DFT results

Ba2 O4 Ta1 (I4/mmm, no. 139), V$_\text{O}^{0}$ (next to 1 Ta), 35 atoms per supercell by r2SCAN → density of states N(E) averaged over approximately E$_{F}$ ± 0.4 eV 0.337 states/eV per atom
Ba2HfZrAu4Ga4 (Imm2) by BEEF-vdW → density of states N(E) averaged over approximately E$_{F}$ ± 0.4 eV 0.487 states/eV per atom, E$_{mix}$ (ref. BaHfAu$_{2}$Ga$_{2}$ and BaZrAu$_{2}$Ga$_{2}$, both P$\bar{6}$m2) -0.034 meV/atom
Ag5 Ir1 Sc6 (Immm, no. 71), V$_\text{Ag}^{0}$ (site 2 of 3), 24 atoms per supercell by r2SCAN → density of states N(E) averaged over approximately E$_{F}$ ± 0.4 eV 0.770 states/eV per atom
Nb11 Ti1 (Immm, no. 71), pressurized to 8 GPa by BLYP → density of states N(E) averaged over approximately E$_{F}$ ± 0.4 eV 1.396 states/eV per atom